{"compound": "amorphous Zr76Ni24", "method": "r2SCAN meta-GGA", "remark": "a learned potential made the glass; this method failed its lab check", "thermal conductivity at 600 K [W/(m K)]": 10.4}